Calculated properties

Tl7CuF9 (C2/m)
functional: r²SCAN
cell volume V (Z = 2): 690.5 Å³

HfGeSi2O8 (C2)
functional: SevenNet-0 (machine-learned potential)
cell volume V: 461.8 Å³
number of atoms in the cell: 24
volume per atom: 19.24 Å³

W3SiGe5 (C2)
functional: PET-MAD-S 1.6 (machine-learned potential)
cell volume V: 263.1 Å³
number of formula units Z: 2

In3Ga3Al2As8 (P3m1)
functional: PBE
cell volume V (16 atoms): 413.9 Å³

Sc6ZrNb (Pmm2)
functional: MACE-MPA-0 (machine-learned potential)
cell volume V (8 atoms): 179.7 Å³

LuCuO3 (Pnma)
functional: PBEsol
cell volume V (Z = 4): 213.7 Å³

LiTaWO6 (R3)
functional: r²SCAN
cell volume V (hexagonal axes): 312.1 Å³
number of atoms in the cell: 27

monticellite (CaMgSiO4)
functional: vdW-DF2
cell volume V: 358.1 Å³
number of formula units Z: 4

CdHfO3 (Cmcm)
functional: MACE-MPA-0 (machine-learned potential)
cell volume V (20 atoms): 251.9 Å³

C11b TaNi2
functional: PBEsol
cell volume V (Z = 2): 76.62 Å³

Ti3CuAu2 (P4/nmm)
functional: r²SCAN
cell volume V: 191.2 Å³
number of atoms in the cell: 12
volume per atom: 15.93 Å³

KMnSe2 (I-4m2)
functional: TM
cell volume V (8 atoms): 203.8 Å³

In4Al3P2Sb5 (R3m)
functional: r2SCAN0+SOC
cell volume V (hexagonal axes, 42 atoms): 1231 Å³
volume per atom: 29.30 Å³

AlSb (F-43m)
functional: OFR2
cell volume V: 231.8 Å³
number of atoms in the cell: 8

Ag8PbCd3Si4Te8Se8 (C2)
functional: r2SCAN+rVV10
cell volume V: 1799 Å³
number of atoms in the cell: 64
volume per atom: 28.11 Å³

Ni2HfS2 (P-3m1)
functional: r²SCAN
cell volume V: 70.10 Å³
number of atoms in the cell: 5

Gd3GaO6 (Cmc21)
functional: PBE+U
cell volume V (Z = 4): 570.4 Å³

LaSn2Ge (P4/mmm)
functional: r²SCAN
cell volume V (Z = 1): 102.9 Å³
volume per atom: 25.73 Å³

LuYO3 (P3m1)
functional: PBEsol
cell volume V (5 atoms): 63.56 Å³

Y3Ru2Ge4 (C2/m)
functional: PET-MAD-S 1.6 (machine-learned potential)
cell volume V (Z = 2): 356.4 Å³

In3Sn (Pmmn)
functional: r²SCAN
remark: doubtful
cell volume V (Z = 2): 214.4 Å³

B2AsSb (P-4m2)
functional: PBE
cell volume V: 64.38 Å³
number of atoms in the cell: 4
volume per atom: 16.09 Å³

CaRhPtAl5 (Imm2)
functional: r²SCAN
cell volume V: 288.5 Å³
number of formula units Z: 2
volume per atom: 18.03 Å³

KScSn2Br8 (P2/m)
functional: r2SCAN+rVV10
cell volume V (12 atoms): 401.6 Å³

InGa2AlSe6 (R3)
functional: PBEsol
cell volume V (hexagonal axes): 661.6 Å³
number of formula units Z: 3

BaCaZr2O6 (P4/mmm)
functional: r²SCAN
cell volume V: 144.0 Å³
number of formula units Z: 1
volume per atom: 14.40 Å³

AlB2-type TiB2 (P6/mmm)
functional: PBEsol
cell volume V: 25.11 Å³
number of atoms in the cell: 3

Nb2Sn2S6TeSe (P3m1)
functional: rVV10
cell volume V: 280.6 Å³
number of formula units Z: 1
volume per atom: 23.38 Å³

ZrPtS4 (P2/m)
functional: PBE+D3(BJ)
cell volume V (6 atoms): 118.1 Å³

Sr2Ag3In (Cm)
functional: PBEsol
cell volume V: 306.6 Å³
number of formula units Z: 2

TiNbCN (P4/mmm)
functional: PET-OMat-S (machine-learned potential)
cell volume V: 42.54 Å³
number of formula units Z: 1

Pd2Si (Fm-3m)
functional: PBEsol
cell volume V (12 atoms): 181.3 Å³
volume per atom: 15.11 Å³